First-principles data

## Al2 Au3 La1 (P6/mmm, no. 191)
HSE12s results
volume of the conventional unit cell: 120.9 Å³
number of atoms in the cell: 6
volume per atom: 20.15 Å³

## Bi1 F6 Lu1 (Cmme, no. 67)
DFT-r2SCAN results
unit cell volume (Z = 4): 441.3 Å³

## cubic Cs2AgBiCl6
revPBE results
cell volume: 1404 Å³
number of atoms in the cell: 40

## CaPbI4 (P2/m)
PBE+D3(BJ) results
volume of the conventional unit cell (6 atoms): 244.2 Å³
volume per atom: 40.70 Å³

## Ge3 Ir7 Si1 (P-6m2, no. 187)
DFT-r2SCAN results
unit-cell volume: 167.8 Å³
number of formula units Z: 1

## MgMn2S4 (P2/m)
DFT-r2SCAN results
volume of the unit cell: 130.4 Å³
number of atoms in the cell: 7

## Ta2O5 (I4/mmm)
MACE-MPA-0+D3(BJ) (machine-learned potential) results
volume of the conventional unit cell (Z = 2): 263.4 Å³

## Cd1 Na2 Se4 Si1 (I-42m, no. 121)
PET-OMAD-S (machine-learned potential) results
volume of the conventional unit cell (16 atoms): 370.6 Å³

## Al3 Ga1 Sb4 (P-43m, no. 215)
SevenNet-0 (machine-learned potential) results
unit-cell volume: 241.8 Å³
number of formula units Z: 1

## wurtzite SiC
MS2 results
cell volume V: 41.53 Å³
number of formula units Z: 2

## Ag2 Mg1 Sn2 Sr1 (P-3m1, no. 164)
DFT-r2SCAN results
volume of the conventional unit cell (Z = 1): 148.0 Å³

## Mo2 Nb4 Ta3 (P-3m1, no. 164)
MACE-MPA-0 (machine-learned potential) results
unit cell volume (Z = 1): 158.5 Å³

## Ba2 H3 N1 Se6 (P-62m, no. 189)
DFT-PBE results
unit cell volume: 300.9 Å³
number of formula units Z: 1
volume per atom: 25.07 Å³

## Br1 I2 Pb1 Tl1 (P4/mmm, no. 123)
BLYP results
unit cell volume: 260.8 Å³
number of formula units Z: 1
volume per atom: 52.16 Å³

## Ag3 Al1 La2 Sn4 (P-4m2, no. 115)
PET-OMAD-S (machine-learned potential) results
cell volume (10 atoms): 237.8 Å³
volume per atom: 23.78 Å³

## LiZn2AlSe4 (I-4)
DFT-PBEsol results
unit cell volume (16 atoms): 358.5 Å³